First-principles data

## Rh₂Pd₃, film with its surfaces parallel to the (0001) planes, around 11 Å thick, {111} surface in the parent cubic setting, substitutional Cu on the outermost Rh sites
hybrid DFT (HSE06) results
work function Φ: 4.47 eV

## ordered Hg₀.₇₅Cd₀.₂₅S (I-42m, no. 121)
HSE06+SOC results
intrinsic σ/τ at 600 K: 0.0019 ×10¹⁸ per Ω m s
intrinsic σ/τ at 900 K: 0.048 ×10¹⁸ per Ω m s

## RuOClF (Imm2, no. 44)
r²SCAN+rVV10 results
b-axis hole mass mh,b: 0.23 m₀
hole effective mass along the a axis: 17 m₀
m*h,∥c: 41 m₀

## BiSc4Te3 (I4/mmm)
r²SCAN+rVV10 results
ħω_p (intraband, unscreened): 4.17 eV
minimum unscreened ħω_p over polarizations: 3.40 eV
position of the lowest plasmon resonance: 16.75 eV
solar absorptance of an opaque sample: 57 %
visible light transmittance of a 10 nm film: 52 %
hyperbolic bandwidth: 0.00 eV

## FrSbF6 (R-3)
hybrid DFT (HSE06) results
theoretical band gap: 7.60 eV

## Ni2MnFeH2Te2O12 (P21)
r²SCAN+U results
largest altermagnetic splitting between spin-up and spin-down bands: 0.23 eV
average altermagnetic spin splitting: 0.034 eV
stabilization energy of the best altermagnetic state over the best non-altermagnetic state: 1.8 meV per magnetic atom

## ScSb₂Se₂S₂Br (C2/m, no. 12)
DFT (r2SCAN) results
CBM effective mass: 0.36 m₀

## Na₃Ce₂YSe₆ (C2/m, no. 12)
r²SCAN+rVV10 shifted to the HSE06 gap results
long-wavelength refractive index: 2.15
ion-clamped dielectric constant: 4.64
index of refraction at 589 nm: 2.22
optical birefringence (λ → ∞): 0.104
Δn at 589 nm: 0.121
Abbe coefficient: 22

## BL Nb₂PtS₆
r²SCAN+rVV10 results
interfacial normal stiffness: 66.4 GPa/nm
interlayer shear stiffness: 26.2 GPa/nm
vdW gap between facing atomic planes: 2.26 Å

## LiPdO₂ (P-1, no. 2)
r²SCAN shifted to the HSE06 gap results
theoretical optical absorption onset relative to Eg: 0.35 eV
direct absorption edge (α = 10 μm⁻¹): 1.73 eV
direct optical absorption coefficient α at λ = 589 nm: 9.7 per μm
η_max of an ideal 0.5 μm thick solar cell (direct transitions only): 21.7 %

## V3(BO3)2 (Pnnm)
r²SCAN+U results
shear modulus μ: 67 GPa
E: 175 GPa

## Rb₂LiAsO₄ (Cmc2₁, no. 36), temp. 300 K
DFT (r2SCAN) results
heat-carrier mean free path (median): 5.2 nm
median speed of heat-carrying phonons: 1.8 km s⁻¹
median τ of heat-carrying phonons: 2.7 ps

## chalcostibite copper antimony disulfide (Pnma, no. 62), Mg-for-Cu substitution (MgCu), at the allowed chemical potentials that minimize its formation energy
r²SCAN+rVV10 with HSE06 band edges results
formation energy at the VBM for charge state +1: -0.01 eV

## a-Se-In (18 at.% In, balance Se)
r²SCAN with HSE06's shift results
remark: a learned potential made the glass
index of refraction at 1550 nm: 2.826

## SrRhZnSn₂ (P4/nmm, no. 129)
DFT (r2SCAN) results
average Bader charge of Sr: 1.41 e
average Bader charge of Rh: -1.11 e
average Bader charge of Zn: -0.09 e
average Bader charge of Sn: -0.11 e

## C₁₇H₉Cl₂NO₃Pb (P-1, no. 2)
r²SCAN+rVV10 results
⟨V_Bader⟩(N): 14.1 Å³
⟨V_Bader⟩(H): 6.1 Å³
⟨V_Bader⟩(Pb): 25.6 Å³
⟨V_Bader⟩(C): 9.2 Å³
⟨V_Bader⟩(O): 15.1 Å³
⟨V_Bader⟩(Cl): 34.0 Å³

## Ti₂TaMn₃ (P4/mmm, no. 123)
DFT (PBEsol) results
bulk elastic modulus: 216 GPa

## a-Ta-Ge-O (cation ratio Ta:Ge = 86:14)
r²SCAN with HSE06's shift results
remark: a learned potential made the glass
theoretical optical band gap Eg from the Tauc plot: 4.768 eV
index of refraction at 633 nm: 2.015

## ordered In₀.₅GaAl₀.₅O₃ (R-3, no. 148)
QSGW results
theoretical band gap: 5.94 eV

## ordered In₀.₆Al₀.₄P₀.₂Sb₀.₈ (Cm, no. 8)
DFT (r2SCAN) results
ΔHf: -0.27 eV atom⁻¹

## Sr3PbTe4 (Pmmm)
r²SCAN+rVV10 results
E_hull: 12 meV atom⁻¹
cohesive energy: 4.01 eV atom⁻¹
density: 5.59 g/cc
energy of formation including the spin-orbit interaction: -1.608 eV atom⁻¹

## GaAl₅ (P-6m2, no. 187)
HSE12s results
density of electronic states g(E) within roughly 0.2 eV on either side of the Fermi level: 0.363 states/eV per atom

## YPtAl₄ (Cmcm, no. 63)
DFT (r2SCAN) results
density of states at the Fermi energy: 0.31 per eV per atom

## Ti₃WAl₂ (P4/mmm, no. 123)
DFT (r2SCAN) results
N(EF) with SOC: 0.49 per eV per atom
spin-orbit-corrected cohesive energy E_coh: 5.10 eV atom⁻¹

## pentaniobium trisilicide (Fmmm, no. 69), As-for-Si substitution (AsSi) (9-fold site), 1 of 12 replaced
DFT (PBEsol) results
density of electronic states g(E) within roughly 0.4 eV on either side of the Fermi level: 0.459 states/eV per atom

## NiPtAl₂ (P4/mmm, no. 123), +1.5% shear deformation between [100] and [001]
DFT (r2SCAN) results
density of electronic states g(E) within roughly 0.2 eV on either side of the Fermi level: 0.401 states/eV per atom
average Fermi velocity: 6.790 10⁵ m/s
elastic strain energy: 1.052 meV atom⁻¹
shear component of the stress tensor: 1.724 GPa

## ZrTaAl (Imma, no. 74)
DFT (r2SCAN) results
imaginary dielectric function ε2 (interband only) at 0.5 eV: 79
imaginary dielectric function ε2 (interband only) at 0.75 eV: 50
imaginary dielectric function ε2 (interband only) at 1 eV: 37
imaginary dielectric function ε2 (interband only) at 1.25 eV: 32
imaginary dielectric function ε2 (interband only) at 1.5 eV: 24
imaginary dielectric function ε2 (interband only) at 2 eV: 21

## a-Se-S-Ge (30 at.% S and 19 at.% Ge, balance Se)
DFT (r2SCAN) results
remark: a learned potential made the glass
static k value: 6.680

## SrAg₂InF₈ (P-1, no. 2)
DFT (r2SCAN) results
average silver spin moment with its induced spin polarisation included: 0.50 μ_B

## RaNb₂O₆ (P2₁/c, no. 14)
hybrid DFT (HSE06) results
theoretical band gap: 4.11 eV

## YCoGe₂ (Cmcm, no. 63)
DFT (r2SCAN) results
remark: metallic, and in good metals electrons carry most of the heat
electronic contribution to the thermal conductivity at 300 K (Wiedemann–Franz law): 35 W/m·K
B/G ratio: 2.57
longitudinal sound velocity: 5.01 km s⁻¹
transverse acoustic velocity: 2.54 km s⁻¹
mean sound velocity vm: 2.84 km s⁻¹
Debye temperature: 326 K
glass limit of κ_lat: 0.83 W/m·K

## D03 triiron aluminide
a learned potential, harmonic, on a structure that the potential relaxed and DFT didn't results
frequency of the softest zone-centre optic mode with a machine-learning interatomic potential (negative when imaginary): 204 cm⁻¹
MLIP highest zone-center phonon frequency without the non-analytical correction: 355 cm⁻¹
phonon ω_min over cell-doubling q (ML potential, < 0 if imaginary): 102 cm⁻¹
most negative phonon frequency (MLIP, 0 if no imaginary modes): 0 cm⁻¹
phonon ω_max (MLIP): 369 cm⁻¹
average vibrational frequency calculated with a machine-learned force field: 229 cm⁻¹